r²SCAN+rVV10 predicts that Y2ZrS5 (space group Cmcm) has a density of 3.32 g/cm^3.
r2SCAN meta-GGA gives tetragonal Ba$_{2}$Ni$_{2}$PdO$_{5}$ (space group I$\bar{4}$m2, tetragonal) a density of 6.15 g/cm^3, a formation energy ΔE$_{cp}$ relative to the most competing phases of 176 meV per atom and a cohesive energy per atom of 4.80 eV per atom.
r2SCAN meta-GGA gives rhombohedral HfTi$_{3}$CN$_{3}$ (space group R3m, rhombohedral) a density of 7.64 g/cm^3, a formation energy ΔE$_{cp}$ relative to the most competing phases of 56 meV per atom, a cohesive energy per atom of 6.99 eV per atom and a Fermi-level density of states of 0.35 per eV per atom.
r2SCAN meta-GGA gives tetragonal Mn$_{3}$Ni (space group P4/nmm, tetragonal) a density of 6.88 g/cm^3, a formation energy ΔE$_{cp}$ relative to the most competing phases of -1 meV per atom, a cohesive energy per atom of 3.73 eV per atom and a Fermi-level density of states of 0.61 per eV per atom.
Experiment gives Ag2Se0.5S0.5 (aguilarite, P21/c) a density of 7.59 g/cm³. r²SCAN+rVV10 gives tetragonal ordered Ag$_{2}$Se$_{0.5}$S$_{0.5}$ (space group I4$_{1}$md, tetragonal) a density of 6.53 g/cm^3.
r2SCAN meta-GGA gives trigonal Al$_{2}$Ti$_{2}$SnSi$_{2}$O$_{13}$ (space group P312, trigonal) a density of 3.96 g/cm^3, a formation energy ΔE$_{cp}$ relative to the most competing phases of 54 meV per atom and a cohesive energy per atom of 6.26 eV per atom.
r2SCAN meta-GGA gives tetragonal Nd$_{2}$NiPdO$_{5}$ (space group P4$_{1}$, tetragonal) a density of 7.56 g/cm^3 and a formation energy ΔE$_{cp}$ relative to the most competing phases of 28 meV per atom.
r2SCAN meta-GGA predicts that hexagonal Mn$_{2}$CoGe$_{2}$ (space group P$\bar{6}$m2, hexagonal) has a density of 7.12 g/cm^3, a formation energy ΔE$_{cp}$ relative to the most competing phases of 40 meV per atom, a cohesive energy per atom of 3.95 eV per atom and a Fermi-level density of states of 0.41 per eV per atom.
DFT (PBEsol) gives tetragonal Ti$_{5}$Te$_{4}$ (space group I4/m, tetragonal) a density of 6.70 g/cm^3, a formation energy ΔE$_{cp}$ relative to the most competing phases of -76 meV per atom and a Fermi-level density of states of 0.75 per eV per atom.
r²SCAN+rVV10 gives triclinic Au$_{2}$RuO$_{6}$ (space group P$\bar{1}$, triclinic) a density of 7.33 g/cm^3, a formation energy ΔE$_{cp}$ relative to the most competing phases of 88 meV per atom and a cohesive energy per atom of 3.92 eV per atom.
r2SCAN meta-GGA predicts that hexagonal ZrNiGa (space group P$\bar{6}$2m, hexagonal) has a density of 7.824 g/cm^3, an average distance from each atom to its closest neighbor of 2.571 Å, an a of 6.849 Å, a c lattice constant of 3.442 Å and a mean first-shell distance at the Ni site of 2.613 Å.
r2SCAN meta-GGA gives hexagonal HfNiAl (space group P$\bar{6}$2m, hexagonal) a density of 9.51 g/cm^3, a formation energy ΔE$_{cp}$ relative to the most competing phases of -65 meV per atom, a cohesive energy per atom of 5.57 eV per atom and a Fermi-level density of states of 0.33 per eV per atom.
r²SCAN+rVV10 predicts that monoclinic MgZr$_{2}$SnO$_{6}$ (space group P2$_{1}$/m, monoclinic) has a density of 5.54 g/cm^3, a formation energy ΔE$_{cp}$ relative to the most competing phases of 46 meV per atom and a cohesive energy per atom of 6.57 eV per atom.
r2SCAN meta-GGA predicts that rhombohedral VFe$_{5}$Si$_{2}$ (space group R$\bar{3}$m, rhombohedral) has a density of 7.40 g/cm^3.
r2SCAN meta-GGA gives BaPd3Sb4 (space group Cmcm) a density of 7.53 g/cm^3, a formation energy ΔE$_{cp}$ relative to the most competing phases of 107 meV per atom, a cohesive energy per atom of 3.63 eV per atom and a Fermi-level density of states of 0.39 per eV per atom.
r2SCAN meta-GGA gives hexagonal BaPt$_{2}$Zn$_{3}$ (space group P6/mmm, hexagonal) a density of 10.24 g/cm^3, an average distance from each atom to its closest neighbor of 2.730 Å, an a of 5.852 Å, a c lattice constant of 3.955 Å and an avg. NN distance at the Ba site (18 neighbors) of 3.481 Å.